First-principles data

* CaPd14Bi in P4/mmm: DFT-r2SCAN principal EFG component V<sub>zz</sub> at the Ca site -0.62 ×10²¹ V/m², calcium electric field gradient (EFG) asymmetry parameter 0.00, absolute value of the nuclear quadrupole coupling constant of calcium 0.610 MHz, frequency of the uppermost Ca NQR line 0.131 MHz, principal EFG component V<sub>zz</sub> at the Bi site -0.94 ×10²¹ V/m², bismuth electric field gradient (EFG) asymmetry parameter 0.00
* MgIr4Zn2Ge in P4/mmm: DFT-r2SCAN principal EFG component V<sub>zz</sub> at the Mg site -0.16 ×10²¹ V/m², magnesium electric field gradient (EFG) asymmetry parameter 0.00, absolute value of the nuclear quadrupole coupling constant of magnesium 0.756 MHz, frequency of the uppermost Mg NQR line 0.227 MHz, principal EFG component V<sub>zz</sub> at the Ge site 0.73 ×10²¹ V/m², germanium electric field gradient (EFG) asymmetry parameter 0.00
* Pt-Zn-Sn compound Pt<sub>15</sub>ZnSn<sub>4</sub> in No. 123: DFT-r2SCAN principal EFG component V<sub>zz</sub> at the Zn site -0.06 ×10²¹ V/m², zinc electric field gradient (EFG) asymmetry parameter 0.00, absolute value of the nuclear quadrupole coupling constant of zinc 0.184 MHz, frequency of the uppermost Zn NQR line 0.055 MHz
* HfZrNb14 in Cmmm: DFT-r2SCAN principal EFG component V<sub>zz</sub> at the Hf site 4.34 ×10²¹ V/m², hafnium electric field gradient (EFG) asymmetry parameter 0.15, absolute value of the nuclear quadrupole coupling constant of hafnium 354 MHz, frequency of the uppermost Hf NQR line 75.7 MHz, principal EFG component V<sub>zz</sub> at the Zr site 1.26 ×10²¹ V/m², zirconium electric field gradient (EFG) asymmetry parameter 0.07
* CsCdPbAs2 in C2/m: r²SCAN+rVV10 principal EFG component V<sub>zz</sub> at the Pb site 13.2 ×10²¹ V/m², lead electric field gradient (EFG) asymmetry parameter 0.84
* lanthanum tantalum rhodium arsenide (La<sub>2</sub>TaRh<sub>3</sub>As<sub>4</sub>) in No. 115: DFT-r2SCAN principal EFG component V<sub>zz</sub> at the La site -1.35 ×10²¹ V/m², lanthanum electric field gradient (EFG) asymmetry parameter 0.03, absolute value of the nuclear quadrupole coupling constant of lanthanum 6.74 MHz, frequency of the uppermost La NQR line 1.44 MHz, principal EFG component V<sub>zz</sub> at the Ta site 6.20 ×10²¹ V/m², tantalum electric field gradient (EFG) asymmetry parameter 0.00
* Sc2InN in P63/mmc: DFT-r2SCAN principal EFG component V<sub>zz</sub> at the Sc site 1.18 ×10²¹ V/m², scandium electric field gradient (EFG) asymmetry parameter 0.00, absolute value of the nuclear quadrupole coupling constant of scandium 6.30 MHz, frequency of the uppermost Sc NQR line 1.35 MHz, principal EFG component V<sub>zz</sub> at the In site -28.6 ×10²¹ V/m², indium electric field gradient (EFG) asymmetry parameter 0.00
* barium strontium neptunium nitride (BaSr<sub>3</sub>Np<sub>2</sub>N<sub>6</sub>) in No. 12: DFT-r2SCAN principal EFG component V<sub>zz</sub> at the Ba site -33.9 ×10²¹ V/m², barium electric field gradient (EFG) asymmetry parameter 0.31, absolute value of the nuclear quadrupole coupling constant of barium 194 MHz, frequency of the uppermost Ba NQR line 98.3 MHz
* Ta-Al compound Ta<sub>5</sub>Al in No. 65: DFT-r2SCAN principal EFG component V<sub>zz</sub> at the Al site 0.65 ×10²¹ V/m², aluminum electric field gradient (EFG) asymmetry parameter 0.51, absolute value of the nuclear quadrupole coupling constant of aluminum 2.30 MHz, frequency of the uppermost Al NQR line 0.661 MHz
* Ti-Ta-Rh compound Ti<sub>3</sub>TaRh in No. 12: DFT-r2SCAN principal EFG component V<sub>zz</sub> at the Ta site 18.7 ×10²¹ V/m², tantalum electric field gradient (EFG) asymmetry parameter 0.20, absolute value of the nuclear quadrupole coupling constant of tantalum 1431 MHz, frequency of the uppermost Ta NQR line 305 MHz, principal EFG component V<sub>zz</sub> at the Rh site -3.53 ×10²¹ V/m², rhodium electric field gradient (EFG) asymmetry parameter 0.97
* copper zinc phosphide (Cu<sub>5</sub>ZnP) in No. 123: DFT-r2SCAN principal EFG component V<sub>zz</sub> at the Zn site -1.76 ×10²¹ V/m², zinc electric field gradient (EFG) asymmetry parameter 0.00, absolute value of the nuclear quadrupole coupling constant of zinc 5.18 MHz, frequency of the uppermost Zn NQR line 1.55 MHz, principal EFG component V<sub>zz</sub> at the P site 5.58 ×10²¹ V/m², phosphorus electric field gradient (EFG) asymmetry parameter 0.00
* platinum gallium silicide (Pt<sub>4</sub>GaSi) in No. 123: DFT-r2SCAN principal EFG component V<sub>zz</sub> at the Ga site 0.17 ×10²¹ V/m², gallium electric field gradient (EFG) asymmetry parameter 0.00, absolute value of the nuclear quadrupole coupling constant of gallium 0.709 MHz, frequency of the uppermost Ga NQR line 0.355 MHz, silicon electric field gradient (EFG) asymmetry parameter 0.00
* Gd-Ni-Al compound Gd<sub>3</sub>Ni<sub>6</sub>Al<sub>2</sub> in No. 229: DFT-r2SCAN principal EFG component V<sub>zz</sub> at the Gd site 16.2 ×10²¹ V/m², gadolinium electric field gradient (EFG) asymmetry parameter 0.00, absolute value of the nuclear quadrupole coupling constant of gadolinium 497 MHz, frequency of the uppermost Gd NQR line 248 MHz, principal EFG component V<sub>zz</sub> at the Ni site -2.70 ×10²¹ V/m², nickel electric field gradient (EFG) asymmetry parameter 0.39
* Nb-Pt-Zn compound Nb<sub>2</sub>PtZn in No. 47: DFT-r2SCAN principal EFG component V<sub>zz</sub> at the Nb site 2.87 ×10²¹ V/m², niobium electric field gradient (EFG) asymmetry parameter 0.09, absolute value of the nuclear quadrupole coupling constant of niobium 22.2 MHz, frequency of the uppermost Nb NQR line 3.70 MHz, principal EFG component V<sub>zz</sub> at the Zn site -4.41 ×10²¹ V/m², zinc electric field gradient (EFG) asymmetry parameter 0.35
* Sr-Ni-Ru-Ga compound SrNiRuGa<sub>2</sub> in No. 119: DFT-r2SCAN principal EFG component V<sub>zz</sub> at the Ga site -6.57 ×10²¹ V/m², gallium electric field gradient (EFG) asymmetry parameter 0.61, absolute value of the nuclear quadrupole coupling constant of gallium 27.2 MHz, frequency of the uppermost Ga NQR line 14.4 MHz
* GdLuCu<sub>2</sub>O<sub>2</sub>S<sub>2</sub> in No. 99: DFT-r2SCAN principal EFG component V<sub>zz</sub> at the Gd site 9.47 ×10²¹ V/m², gadolinium electric field gradient (EFG) asymmetry parameter 0.00, absolute value of the nuclear quadrupole coupling constant of gadolinium 291 MHz, frequency of the uppermost Gd NQR line 145 MHz, principal EFG component V<sub>zz</sub> at the Lu site 21.8 ×10²¹ V/m², lutetium electric field gradient (EFG) asymmetry parameter 0.00